Calculated properties

Task: estimate the r2SCAN+D3(BJ) result for CsFH2KNa [I4mm].
Answer: cell volume V (12 atoms) 264.2 Å³ and volume per atom 22.02 Å³

Q: What does PET-OMat-S (machine-learned potential) give for Br2Cl2Cs2Pb [I4/mmm]?
A: The cell volume V (Z = 2) is 602.6 Å³ and the volume per atom is 43.04 Å³.

Q: What does r²SCAN give for O3PbV [P4mm]?
A: The cell volume V is 68.00 Å³, the number of formula units Z is 1 and the volume per atom is 13.60 Å³.

Task: estimate the PBEsol result for Hg6S3Se2Te [R3m].
Answer: cell volume V (hexagonal axes) 1012 Å³, number of atoms in the cell 36 and volume per atom 28.10 Å³

Q: What does r²SCAN give for Mn3Ta5 [P4/mmm]?
A: The cell volume V is 121.2 Å³, the number of formula units Z is 1 and the volume per atom is 15.15 Å³.

Task: estimate the r²SCAN result for IrO6Sr2Ti [I4/m].
Answer: cell volume V (Z = 2) 243.3 Å³

Task: estimate the PET-MAD-S 1.6+D3(BJ) (machine-learned potential) result for S2SeZn3 [P3m1].
Answer: cell volume V 243.3 Å³, number of formula units Z 2 and volume per atom 20.28 Å³

Task: estimate the r2SCAN+D4 result for CF3NO3P2 [P1].
Answer: cell volume V (Z = 1) 152.2 Å³

Q: What does r²SCAN give for Ag2ScSn [P4/mmm]?
A: The cell volume V (4 atoms) is 79.52 Å³.

Q: What does LDA give for CuGe2MnSc [I-4m2]?
A: The cell volume V is 149.4 Å³, the number of atoms in the cell is 10 and the volume per atom is 14.94 Å³.

Task: estimate the r²SCAN result for Mg8SeTe7 [Pmm2].
Answer: cell volume V 524.2 Å³, number of formula units Z 1 and volume per atom 32.76 Å³

Q: What does PET-OMAD-S+D3(BJ) (machine-learned potential) give for Cs2NaLiSe2 [P-4m2]?
A: The cell volume V is 170.7 Å³ and the number of atoms in the cell is 6.

Q: What does HSE06+D3 give for AuPS2 [Pm]?
A: The cell volume V (Z = 1) is 91.91 Å³.

Task: estimate the r²SCAN result for Ca2H7La [Immm].
Answer: cell volume V 249.0 Å³ and number of formula units Z 2

Q: What does r²SCAN give for CuGaHgTe4Zn [I-4]?
A: The cell volume V (16 atoms) is 472.0 Å³.

Q: What does PET-OMat-S (machine-learned potential) give for Cd3HgSe5Sn [R3m]?
A: The cell volume V (hexagonal axes) is 741.7 Å³ and the number of atoms in the cell is 30.

Q: What does PBEsol give for Al3Ni [R-3m]?
A: The cell volume V (hexagonal axes, 12 atoms) is 170.7 Å³.

Task: estimate the optB88-vdW result for PtS6SnZr [P3m1].
Answer: cell volume V 194.6 Å³ and number of atoms in the cell 9

Task: estimate the r²SCAN result for Hf3GeO8 [P-43m].
Answer: cell volume V 126.4 Å³, number of atoms in the cell 12 and volume per atom 10.53 Å³

Q: What does r2SCANh give for AsHgO3 [P-31m]?
A: The cell volume V is 155.3 Å³ and the number of formula units Z is 2.

Q: What does PBEsol give for ordered HfTa1.5Nb0.5C3 [Pm]?
A: The cell volume V is 136.1 Å³ and the number of atoms in the cell is 12.

Q: What does PET-OMat-S (machine-learned potential) give for AlIn [P4/mmm] (remark: doubtful: it relaxed to a cell whose proportions differ from the given one's by over 8%)?
A: The cell volume V (2 atoms) is 44.12 Å³.

Task: estimate the r2SCAN+U result for BaNiO6Se2 [Pnma].
Answer: cell volume V 591.6 Å³ and number of formula units Z 4

Task: estimate the PBEsol result for BaCuGe3 [I4mm].
Answer: cell volume V (10 atoms) 206.6 Å³ and volume per atom 20.66 Å³